Simulation summary

Compound; Symmetry; Functional; Mass density [g/cm3]; E_hull (compound itself excluded from the hull) [meV/atom]; Cohesion energy [eV atom⁻¹]; Electronic density of states at the Fermi level N(E_F) [per eV per atom]
Ti₂TaGa₂C₂; R3̄m; r2SCAN; 7.65; 70; 6.14; 0.57
Pd₂BiTe; P6̄m2; r2SCAN+rVV10; 10.43; -7; 3.85; 0.46